V6MnGa (Pm-3, No. 200) by DFT (r2SCAN) → magnetisation 0.016 T, spin polarisation at Fermi level 2 %